Simulation summary

We ran r2SCAN meta-GGA on Y2CuSn (space group Amm2) and found that its average volume per atom is 25.1 Å^3/atom. We ran r2SCAN meta-GGA on Zr2Ni9Ge (space group P4/mmm, #123) and found that its Vzz(Zr) is 0.82 ×10²¹ V/m², its asymmetry parameter of the electric field gradient at Zr is 0.00, its unsigned quadrupole coupling constant (QCC) of Zr is 3.48 MHz, its highest zero-field quadrupole resonance frequency of the Zr nuclei is 1.04 MHz, its Vzz(Ge) is 0.24 ×10²¹ V/m² and its asymmetry parameter of the electric field gradient at Ge is 0.00. We ran r2SCAN meta-GGA on Li2O (space group Fm-3m) and found that its dimensionless Fröhlich coupling strength for electrons is 1.98, its polaronic binding energy of a conduction electron is 185 meV, its effective mass of the electron polaron is 0.77 mₑ, its Frohlich coupling strength for holes is 4.24, its h⁺ polaron binding energy is 410 meV and its m* (hole polaron) is 8.1 mₑ. When interstitial O in HfO2 (space group Pca21) is calculated with HSE06 hybrid DFT, the transition level (2+/0) above Ev is 0.90 eV, the transition level (2+/0) below Ec is 5.18 eV, the transition level (0/2−) above Ev is 2.33 eV and the transition level (0/2−) below Ec is 3.75 eV. When Ca2Rh3As4 (space group Fmmm, #69) is calculated with r2SCAN meta-GGA, the plasma frequency ωp is 2.37 eV, the square root of the mean-square Fermi velocity is 2.91 ×10⁵ m/s, the ρλ is 27.2 ×10⁻¹⁶ Ω m², the smallest principal plasma frequency is 1.71 eV, the ħω_p (max) is 3.10 eV and the resistivity–mean free path product along the best axis is 16.2 ×10⁻¹⁶ Ω m². We ran r²SCAN with HSE06 band edges on Y_W in YWN3 (space group P21/m, #11) (remark: further charges may be stable) and found that its free-to-bound emission linewidth at 300 K (hole capture in charge state -3) is 0.37 eV. When AlN/Al0.625Ga0.375N on GaN(0001) is calculated with HSE06 + spin-orbit coupling, the barrier height for electrons going from the first layer to the second layer is -0.618 eV, the calculated band gap Eg of the first layer is 5.080 eV and the calculated band gap Eg of the second layer is 4.310 eV. We ran r²SCAN+rVV10 on CsPbAsCl6 (space group P312) and found that its me* (∥ ab) is 0.95 mₑ and its effective electron mass in the c direction is 1.8 mₑ. When AlB2P2Sb (space group P3m1, #156) is calculated with SevenNet-l3i5 (machine-learned potential), the elastic tensor component C44 is 53.96 GPa, the νH is 0.224, the empirically predicted hardness HV is 8.640 GPa, the polycrystalline longitudinal sound velocity is 6.390 km/s, the polycrystalline shear wave velocity is 3.810 km/s and the Debye temperature ΘD from the average sound velocity is 495.1 K. When 119Sn Mössbauer spectroscopy of SrNiSn (space group C2/m, #12) is calculated with r2SCAN meta-GGA, the Sn IS vs. CaSnO3 or SnO2 is 1.90 mm/s, the Sn quadrupole splitting is -1.64 mm/s, the Vzz(Sn) is 17.6 ×10²¹ V/m² and the asymmetry parameter of the electric field gradient at Sn is 0.88. When SmS2 (space group C2/m, #12) is calculated with r2SCAN meta-GGA, the shear modulus G is 29 GPa and the elastic modulus (E) is 77 GPa. When ZnMo2O7 (space group P21, #4) is calculated with r2SCAN meta-GGA, the Zn 3d electron count per atom (filled states) is 9.9, the VBM-referenced center of mass of the occupied Zn 3d partial DOS is -4.11 eV, the Mo 4d electron count per atom (filled states) is 3.4, the VBM-referenced center of mass of the occupied Mo 4d partial DOS is -3.69 eV, the O 2p electron count per atom (filled states) is 4.8 and the VBM-referenced center of mass of the occupied O 2p partial DOS is -2.11 eV. When wolframite InTaO4 (space group P2/c) (-0.5% biaxial strain in the (001) plane) is calculated with HSE06 hybrid DFT, the calculated Eg is 5.37 eV. We ran HSE06 hybrid DFT on H_i× in Pt3Cu2Al10 (space group I4/mmm, #139) (30-atom supercell, referenced to the pure elements) (remark: doubtful: it includes the strain energy of another functional's geometry) and found that its E_form is 0.56 eV. When L21 Co2MnGa (uniaxial [110] strain of +1.6%, laterally clamped) is calculated with HSE06 hybrid DFT, the magnetic moment per atom is 1.88 Bohr magnetons per atom. In experiments on unstrained Co2MnGa (L21, Fm-3m), the saturation moment per atom is 1.01 μB (spontaneous magnetisation at 4.2 or 5 K). We ran r²SCAN shifted to the HSE06 gap on AgSbOSe (space group P4/nmm, #129) and found that its refractive index in the long-wavelength limit is 3.52, its ε∞ is 12.4, its index of refraction n for 589 nm light is 4.19, its birefringence in the long-wavelength limit is 0.208, its refractive-index anisotropy at 589 nm is 0.354 and its threshold energy for direct absorption of 1 per micrometer is 1.37 eV.